## orthorhombic Sn₃Ag₂Ca₃ (space group Cmcm, #63)
r²SCAN results
unscreened Drude plasma frequency ħω_p: 3.26 eV
lowest bare plasma energy over all polarisations: 2.78 eV
lowest plasmon frequency: 12.00 eV
opaque-surface solar absorptance α_sol: 49 %
T_vis of a 10 nm film: 22 %
spectral width of the hyperbolic regime: 0.00 eV

## tetragonal NbNiON (space group P4/nmm, #129)
r²SCAN results
formation energy from the elements: -0.83 eV per atom

## CIPS (InCuP₂S₆)
r²SCAN+rVV10 and r²SCAN results
elastic constant C11: 118 GPa
elastic constant C12: 35.7 GPa
elastic constant C13: 7.5 GPa
elastic constant C22: 116 GPa
elastic constant C23: 7.1 GPa
elastic constant C33: 35.6 GPa

## Mg4SnSi (space group P4/mmm)
r²SCAN shifted to the HSE06 gap+SOC results
zero-frequency electronic refractive index: 3.78
high-frequency relative permittivity: 14.3
optical constant n at 589 nm: 5.19
Δn (long-wavelength limit): 0.068
birefringence at 589 nm: 0.150
E_onset (direct absorption, α = 1/μm): 1.80 eV